First-principles data

Task: estimate the a learned potential, harmonic, on a structure that the potential relaxed and DFT didn't result for NSOF₇ (space group P1).
Answer: MLIP ratio of the top to the bottom of the first phonon gap (1 if gapless) 1.48, E_ZP (ML potential) 81.9 meV atom⁻¹ and vibrational entropy at 298 K from a machine-learning potential 284 J/(mol K)

Task: estimate the PET-OMat, harmonic, on a structure that the potential relaxed and DFT didn't result for Sr₃Cu₂O₄ (space group Cmcm).
Answer: MLIP ratio of the top to the bottom of the first phonon gap (1 if gapless) 1.01, E_ZP (ML potential) 41.4 meV atom⁻¹ and vibrational entropy at 298 K from a machine-learning potential 253.8 J/(mol K)

Task: estimate the a learned potential, harmonic, on a structure that the potential relaxed and DFT didn't result for Ba₁₅Sr₇GdCrAs₁₆ (space group P1).
Answer: MLIP ratio of the top to the bottom of the first phonon gap (1 if gapless) 1, E_ZP (ML potential) 19.1 meV atom⁻¹ and vibrational entropy at 298 K from a machine-learning potential 1852 J/(mol K)

Q: What does a learned potential, harmonic, on a structure that the potential relaxed and DFT didn't give for Nb₃Te₂ (space group I4/mmm)?
A: The MLIP ratio of the top to the bottom of the first phonon gap (1 if gapless) is 1.09, the E_ZP (ML potential) is 27.9 meV atom⁻¹ and the vibrational entropy at 298 K from a machine-learning potential is 177.5 J/(mol K).

Task: estimate the PET-MAD, harmonic, on a structure that the potential relaxed and DFT didn't result for HfAl₃Si (space group Pmmn).
Answer: MLIP ratio of the top to the bottom of the first phonon gap (1 if gapless) 1.13, E_ZP (ML potential) 43.2 meV atom⁻¹ and vibrational entropy at 298 K from a machine-learning potential 128.5 J/(mol K)

Q: What does a learned potential, harmonic, on a structure that the potential relaxed and DFT didn't give for Si₂OS₃ (space group C2)?
A: The MLIP ratio of the top to the bottom of the first phonon gap (1 if gapless) is 1.05, the E_ZP (ML potential) is 69.6 meV atom⁻¹ and the vibrational entropy at 298 K from a machine-learning potential is 120.0 J/(mol K).

Task: estimate the a learned potential, harmonic, on a structure that the potential relaxed and DFT didn't result for Cu₂MoO₅ (space group C2/m).
Answer: MLIP ratio of the top to the bottom of the first phonon gap (1 if gapless) 1.16, E_ZP (ML potential) 67.4 meV atom⁻¹ and vibrational entropy at 298 K from a machine-learning potential 176.8 J/(mol K)

Q: What does PET-MAD, harmonic, on a structure that the potential relaxed and DFT didn't give for Ir4B (space group P21/m)?
A: The MLIP ratio of the top to the bottom of the first phonon gap (1 if gapless) is 2.17, the E_ZP (ML potential) is 41.8 meV atom⁻¹ and the vibrational entropy at 298 K from a machine-learning potential is 152.5 J/(mol K).

Q: What does a learned potential, harmonic, on a structure that the potential relaxed and DFT didn't give for LaGaN₂ (space group Pna2₁)?
A: The MLIP ratio of the top to the bottom of the first phonon gap (1 if gapless) is 1.09, the E_ZP (ML potential) is 59.6 meV atom⁻¹ and the vibrational entropy at 298 K from a machine-learning potential is 92.8 J/(mol K).

Task: estimate the PET-MAD, harmonic, on a structure that the potential relaxed and DFT didn't result for RhZrSbSe₅ (space group C2/m).
Answer: MLIP ratio of the top to the bottom of the first phonon gap (1 if gapless) 1.08, E_ZP (ML potential) 26.7 meV atom⁻¹ and vibrational entropy at 298 K from a machine-learning potential 308.8 J/(mol K)

Task: estimate the a learned potential, harmonic, on a structure that the potential relaxed and DFT didn't result for NaTlSb2TeS3 (space group P-1).
Answer: MLIP ratio of the top to the bottom of the first phonon gap (1 if gapless) 1.35, E_ZP (ML potential) 24.7 meV atom⁻¹ and vibrational entropy at 298 K from a machine-learning potential 338.4 J/(mol K)

Experimentally, SiS2 (Ibam) has a standard entropy of 80.3 J/(mol K) (298 K).
Q: What does a learned potential, harmonic, on a structure that the potential relaxed and DFT didn't give for CdI2-type SiS2 (space group P-3m1)?
A: The MLIP ratio of the top to the bottom of the first phonon gap (1 if gapless) is 1, the E_ZP (ML potential) is 58.2 meV atom⁻¹ and the vibrational entropy at 298 K from a machine-learning potential is 58.2 J/(mol K).